Simulation summary

- Zr₂GeSi₃N₈ (C2/m): MACE-MPA-0 (machine-learned potential) conventional cell volume (28 atoms) 299.2 Å³, volume per atom 10.69 Å³
- SrNiIr (Imma): r²SCAN+rVV10 conventional cell volume (Z = 4) 211.1 Å³
- wurtzite MgO (P6₃mc): r²SCAN conventional cell volume 46.94 Å³, number of atoms in the cell 4
- BaPdBi₂ (Cmcm): r²SCAN conventional cell volume 498.5 Å³, number of atoms in the cell 16
- Ta₂W₃ (R-3m): r²SCAN-L conventional cell volume (hexagonal axes) 251.6 Å³, number of formula units Z 3, volume per atom 16.77 Å³
- InGaTe₃ (Cc): GGA-PBEsol conventional cell volume 655.2 Å³, number of atoms in the cell 20, volume per atom 32.76 Å³
- C8H10Sb2 (P21/c): r²SCAN+rVV10 conventional cell volume 396.6 Å³, number of formula units Z 2
- NbCo₆Cu₅ (Cmmm): HSE (remark: doubtful: it relaxed to a cell whose proportions differ from the given one's by over 8%) conventional cell volume (24 atoms) 302.2 Å³, volume per atom 12.59 Å³
- YBiNi₂O₆ (R3): r²SCAN+U conventional cell volume (hexagonal axes, Z = 3) 358.8 Å³
- ScCr₄C₄ (I4/m): GGA-PBEsol conventional cell volume 178.6 Å³, number of formula units Z 2
- MnFe₂Co (I4/mmm): GGA-PBEsol (remark: doubtful) conventional cell volume (Z = 2) 84.10 Å³
- PtGeI6 (R3): rev-vdW-DF2 conventional cell volume (hexagonal axes) 848.9 Å³, number of formula units Z 3
- AlSnF₅ (P2₁/c): r²SCAN conventional cell volume (28 atoms) 376.6 Å³, volume per atom 13.45 Å³
- BaAgAu2Zn (I-4m2): r²SCAN conventional cell volume 237.1 Å³, number of atoms in the cell 10
- Ga₂WN₄ (P-42m): r²SCAN conventional cell volume (7 atoms) 91.00 Å³, volume per atom 13.00 Å³
- LaYAl₂O₆ (R32): GGA-PBEsol conventional cell volume (hexagonal axes) 317.8 Å³, number of atoms in the cell 30, volume per atom 10.59 Å³
- Li₄UO₅ (I4/m): r²SCAN+rVV10 conventional cell volume (Z = 2) 196.0 Å³
- PbS (R3m): HSE conventional cell volume (hexagonal axes) 578.3 Å³, number of atoms in the cell 18
- GeP₂ (Pa-3): GGA-PBEsol conventional cell volume (Z = 4) 209.4 Å³
- Sr₂PbNbO₆ (Fm-3m): SevenNet-l3i5 (machine-learned potential) conventional cell volume 631.8 Å³, number of atoms in the cell 40, volume per atom 15.80 Å³
- CrSi₂ (Fddd): r²SCAN conventional cell volume (Z = 8) 277.4 Å³, volume per atom 11.56 Å³
- K3Tl3CaBr8 (R-3m): r²SCAN+rVV10 conventional cell volume (hexagonal axes, Z = 3) 1678 Å³, volume per atom 37.28 Å³
- Be₃ScN₃ (R-3): r²SCAN conventional cell volume (hexagonal axes) 349.4 Å³, number of atoms in the cell 42, volume per atom 8.320 Å³
- La₂Y₂Sc₂O₉ (C2/m): GGA-PBE conventional cell volume (30 atoms) 422.7 Å³